[r2SCAN] IrRhPdO6 (space group P-31c, trigonal): mean Bader charge (Pd) = 1.39 e, mean Bader charge (Rh) = 1.63 e, mean Bader charge (Ir) = 2.04 e, mean Bader charge (O) = -0.84 e
[r2SCAN+rVV10] PtTe2Se2 (space group C2/m, monoclinic): mean Bader charge (Pt) = -0.25 e, mean Bader charge (Te) = 0.46 e, mean Bader charge (Se) = -0.34 e
[r2SCAN] Y2NiPt4Al3 (space group P-4m2): mean Bader charge (Y) = 1.82 e, mean Bader charge (Ni) = -0.10 e, mean Bader charge (Pt) = -2.30 e, mean Bader charge (Al) = 1.89 e
[r2SCAN+rVV10] Ag2In2Se3S (space group C2): mean Bader charge (Ag) = 0.35 e, mean Bader charge (In) = 1.19 e, mean Bader charge (Se) = -0.73 e, mean Bader charge (S) = -0.88 e